Computed values

HSE06 run on 3R-CuO2Sc finished: unit cell volume (hexagonal axes) = 154.5 Å³, number of formula units Z = 3
MACE-MPA-0 (machine-learned potential) run on BaNi2Si [R3m, #160] finished: unit cell volume (hexagonal axes, 12 atoms) = 249.3 Å³
PBE run on GeN4Si2 [Pm, #6] finished: unit cell volume = 158.2 Å³, number of atoms in the cell = 14
LAK run on B2 GaNi [Pm-3m, #221] finished: unit cell volume = 24.98 Å³, number of formula units Z = 1
PET-OMat-S (machine-learned potential) run on Ba5O14SrTi4 [Amm2, #38] finished: unit cell volume (48 atoms) = 695.4 Å³
PET-OMAD-S (machine-learned potential) run on platinum monosulfide [P4_2/mmc, #131] finished: unit cell volume (4 atoms) = 73.18 Å³
vdW-DF3-opt2 run on ordered GaP0.75As0.25 [P-43m, #215] finished: unit cell volume = 168.7 Å³, number of atoms in the cell = 8
HSE06 run on tetragonal lanthanum fluoride selenide finished: unit cell volume (Z = 2) = 123.0 Å³
r2SCAN run on SrAgSeF [P4/nmm] finished: unit cell volume = 161.4 Å³, number of atoms in the cell = 8
r2SCAN run on Ca12Sn2SiGeO4 [Pmm2] finished: unit cell volume = 434.0 Å³, number of formula units Z = 1
r2SCAN run on In3Sr [P6_3/mmc, #194] finished: unit cell volume = 231.3 Å³, number of formula units Z = 2
PBEsol run on BaBi2Sr2 [P-3m1, #164] finished: unit cell volume = 205.4 Å³, number of atoms in the cell = 5
HSE06+D3 run on Br2Ga3SbSe2 [Imm2, #44] finished: unit cell volume = 446.6 Å³, number of formula units Z = 2
r2SCAN run on AuC2GaSc4 [P-6m2, #187] finished: unit cell volume (8 atoms) = 135.3 Å³
RPBE run on HfZr [Cmmm, #65] finished: unit cell volume = 92.82 Å³, number of formula units Z = 2, volume per atom = 23.20 Å³
HSE06+D3(BJ) run on sulphur [I4/mmm, #139] finished: unit cell volume (4 atoms) = 84.32 Å³
r2SCAN+D3(BJ) run on alpha-nitrogen (N) (remark: doubtful: two programs disagree under rev-vdW-DF2) finished: unit cell volume = 157.9 Å³, number of atoms in the cell = 8
optB88-vdW run on Sc3AlN4 [C2/m] finished: unit cell volume = 171.7 Å³, number of formula units Z = 2, volume per atom = 10.73 Å³
PET-OMat-S (machine-learned potential) run on SiO2 [P6422] finished: unit cell volume = 126.2 Å³, number of atoms in the cell = 9
r2SCAN run on CoO3Tc [R3c, #161] finished: unit cell volume (hexagonal axes, Z = 6) = 314.4 Å³
r2SCAN+rVV10 run on Br2Rb2Se2U [I4/mmm, #139] finished: unit cell volume = 522.8 Å³, number of formula units Z = 2
r2SCAN run on Ba2LaO4Sr [C2/m, #12] finished: unit cell volume = 302.9 Å³, number of formula units Z = 2
PET-OMAD-S (machine-learned potential) run on Nb4RuV [Cmmm, #65] finished: unit cell volume (Z = 2) = 192.1 Å³
PBEsol run on KYS2 [R-3m] finished: unit cell volume (hexagonal axes) = 300.7 Å³, number of formula units Z = 3, volume per atom = 25.05 Å³